DFT results

Crystal, Symmetry, Functional, Result
Ga₂Sb, "P6₃/mmc, #194", r2SCAN, unit-cell volume 131.6 Å³; number of atoms in the cell 6
Sr5Ta4O15, P-3c1, r2SCAN, unit-cell volume 639.8 Å³; number of atoms in the cell 48; volume per atom 13.33 Å³
SnGeSSe, "R3m, #160", optB88-vdW, unit-cell volume (hexagonal axes) 294.9 Å³; number of formula units Z 3
TiV₂Tc₂, "R3̄m, #166", r2SCAN, unit-cell volume (hexagonal axes) 421.5 Å³; number of formula units Z 6
Te2O5, P21, HSE06+D3, unit-cell volume 190.3 Å³; number of atoms in the cell 14
Li₂TaNbO₆, "R3, #146", PBE, unit-cell volume (hexagonal axes) 345.0 Å³; number of formula units Z 3; volume per atom 11.50 Å³
Nb₂Fe₂In, "P4/mbm, #127", PBEsol, unit-cell volume 149.4 Å³; number of formula units Z 2
Na2SnHfO4, Cm, vdW-DF-cx, unit-cell volume 251.6 Å³; number of atoms in the cell 16
ZrCuPdAl, "F4̄3m, #216", PET-MAD-S 1.6 (machine-learned potential), unit-cell volume 252.7 Å³; number of formula units Z 4
CsMgMnBi2, P42/mmc, r2SCAN, unit-cell volume 349.9 Å³; number of atoms in the cell 10
Co₂In₂SnSb, "Cm, #8", r2SCAN, unit-cell volume 231.9 Å³; number of formula units Z 2
NaHgS, "C2/m, #12", PET-MAD-S 1.6 (machine-learned potential), unit-cell volume 320.6 Å³; number of atoms in the cell 12